r²SCAN gives NiRh2InC (space group P4/mmm) an imaginary dielectric function ε_2 (interband only) at 0.5 eV of 31, an imaginary dielectric function ε_2 (interband only) at 0.75 eV of 34, an imaginary dielectric function ε_2 (interband only) at 1 eV of 33, an imaginary dielectric function ε_2 (interband only) at 1.25 eV of 24, an imaginary dielectric function ε_2 (interband only) at 1.5 eV of 23 and an imaginary dielectric function ε_2 (interband only) at 2 eV of 14.

r²SCAN predicts that KAu4In2 (space group I4/mcm, No. 140) has an imaginary dielectric function ε_2 (interband only) at 3 eV of 8.0 and an imaginary dielectric function ε_2 (interband only) at 5 eV of 3.6.

r²SCAN predicts that LiMgPtSb (space group F-43m, No. 216) has an imaginary dielectric function ε_2 (interband only) at 3 eV of 16 and an imaginary dielectric function ε_2 (interband only) at 5 eV of 8.2.

r²SCAN gives Sc2ZrPd3 (space group Cmmm, No. 65) an imaginary dielectric function ε_2 (interband only) at 0.5 eV of 51, an imaginary dielectric function ε_2 (interband only) at 0.75 eV of 20, an imaginary dielectric function ε_2 (interband only) at 1 eV of 14, an imaginary dielectric function ε_2 (interband only) at 1.25 eV of 15, an imaginary dielectric function ε_2 (interband only) at 1.5 eV of 11 and an imaginary dielectric function ε_2 (interband only) at 2 eV of 6.3.

r²SCAN predicts that TaW3 (space group Immm) has an imaginary dielectric function ε_2 (interband only) at 3 eV of 19 and an imaginary dielectric function ε_2 (interband only) at 5 eV of 19.

r²SCAN gives CoRh4Al5 (space group P4/mmm, No. 123) an imaginary dielectric function ε_2 (interband only) at 3 eV of 12 and an imaginary dielectric function ε_2 (interband only) at 5 eV of 5.6.

r2SCAN+rVV10 gives CaIrBi2 (space group P4/nmm, No. 129) an imaginary dielectric function ε_2 (interband only) at 3 eV of 9.3 and an imaginary dielectric function ε_2 (interband only) at 5 eV of 8.6.

r²SCAN gives Mg3ZnAl3Ge2 (space group P-62m, No. 189) an imaginary dielectric function ε_2 (interband only) at 0.5 eV of 88, an imaginary dielectric function ε_2 (interband only) at 0.75 eV of 25, an imaginary dielectric function ε_2 (interband only) at 1 eV of 12, an imaginary dielectric function ε_2 (interband only) at 1.25 eV of 29, an imaginary dielectric function ε_2 (interband only) at 1.5 eV of 40 and an imaginary dielectric function ε_2 (interband only) at 2 eV of 41.

r²SCAN gives La2AgAu4Ge3 (space group P-4m2, No. 115) an imaginary dielectric function ε_2 (interband only) at 3 eV of 12 and an imaginary dielectric function ε_2 (interband only) at 5 eV of 7.2.

r²SCAN predicts that Ti2RuZn (space group P4/mmm, No. 123) has an imaginary dielectric function ε_2 (interband only) at 3 eV of 19 and an imaginary dielectric function ε_2 (interband only) at 5 eV of 13.

r2SCAN+U gives Ba3Fe2GaO9 (space group P-3m1, No. 164) an imaginary dielectric function ε_2 (interband only) at 3 eV of 7.7 and an imaginary dielectric function ε_2 (interband only) at 5 eV of 0.84.

r²SCAN predicts that Hf2Co3Ga (space group P6_3/mmc, No. 194) has an imaginary dielectric function ε_2 (interband only) at 3 eV of 16 and an imaginary dielectric function ε_2 (interband only) at 5 eV of 8.7.

r²SCAN gives Ag3AuZn4 (space group I4/mmm, No. 139) an imaginary dielectric function ε_2 (interband only) at 3 eV of 8.7 and an imaginary dielectric function ε_2 (interband only) at 5 eV of 3.3.

r²SCAN gives Sc3AgN (space group Imma, No. 74) an imaginary dielectric function ε_2 (interband only) at 0.5 eV of 19, an imaginary dielectric function ε_2 (interband only) at 0.75 eV of 16, an imaginary dielectric function ε_2 (interband only) at 1 eV of 18, an imaginary dielectric function ε_2 (interband only) at 1.25 eV of 17, an imaginary dielectric function ε_2 (interband only) at 1.5 eV of 15 and an imaginary dielectric function ε_2 (interband only) at 2 eV of 13.

r2SCAN+rVV10 predicts that LaIrIn2Bi (space group P4/mmm) has an imaginary dielectric function ε_2 (interband only) at 0.5 eV of 27, an imaginary dielectric function ε_2 (interband only) at 0.75 eV of 16, an imaginary dielectric function ε_2 (interband only) at 1 eV of 13, an imaginary dielectric function ε_2 (interband only) at 1.25 eV of 15, an imaginary dielectric function ε_2 (interband only) at 1.5 eV of 13 and an imaginary dielectric function ε_2 (interband only) at 2 eV of 23.

r²SCAN gives Ba2ScIrO6 (space group Fm-3m, No. 225) an imaginary dielectric function ε_2 (interband only) at 0.5 eV of 2.2, an imaginary dielectric function ε_2 (interband only) at 0.75 eV of 0.40, an imaginary dielectric function ε_2 (interband only) at 1 eV of 0.08, an imaginary dielectric function ε_2 (interband only) at 1.25 eV of 0.01, an imaginary dielectric function ε_2 (interband only) at 1.5 eV of 0.01 and an imaginary dielectric function ε_2 (interband only) at 2 eV of 1.2.